DFT results

We ran r²SCAN+rVV10 with HSE06 band edges on trigonal SrZn2As2(10-11) with an orthorhombic AlInN2(110) [wurtzite (10-10)] overlayer and found that its valence band step from the substrate to the film is -1.88 eV and its conduction band step from the substrate to the film is -0.45 eV.